Q: What does r²SCAN give for Li2ZnGeS4 (No. 7)?
A: The heat capacity at 50 K and constant volume is 37.6 J/(mol K), the heat capacity at 100 K and constant volume is 86.4 J/(mol K), the heat capacity at 200 K and constant volume is 148.8 J/(mol K), the heat capacity at 298 K and constant volume is 172.8 J/(mol K), the heat capacity at 600 K and constant volume is 192.0 J/(mol K) and the heat capacity at 1000 K and constant volume is 196.8 J/(mol K).

Task: estimate the r2SCAN+rVV10 result for Bi<sub>2</sub>Te<sub>2</sub>S (P2<sub>1</sub>/m).
Answer: heat capacity at 50 K and constant volume 71.5 J/(mol K), heat capacity at 100 K and constant volume 102.0 J/(mol K), heat capacity at 200 K and constant volume 117.5 J/(mol K), heat capacity at 298 K and constant volume 121.5 J/(mol K), heat capacity at 600 K and constant volume 124.0 J/(mol K) and heat capacity at 1000 K and constant volume 124.5 J/(mol K)

Task: estimate the r²SCAN result for pyrite-type iron diselenide (FeSe2).
Answer: heat capacity at 50 K and constant volume 9.3 J/(mol K), heat capacity at 100 K and constant volume 35.7 J/(mol K), heat capacity at 200 K and constant volume 60.6 J/(mol K), heat capacity at 298 K and constant volume 67.8 J/(mol K), heat capacity at 600 K and constant volume 72.9 J/(mol K) and heat capacity at 1000 K and constant volume 74.1 J/(mol K)
In the lab, FeSe2 (Pnnm) shows a heat capacity of 72.9 J/(mol K) (298 K).

Q: What does r²SCAN give for CsNa2Be6(BO3)5 (C2)?
A: The heat capacity at 50 K and constant volume is 67 J/(mol K), the heat capacity at 100 K and constant volume is 154 J/(mol K), the heat capacity at 200 K and constant volume is 296 J/(mol K), the heat capacity at 298 K and constant volume is 406 J/(mol K), the heat capacity at 600 K and constant volume is 589 J/(mol K) and the heat capacity at 1000 K and constant volume is 667 J/(mol K).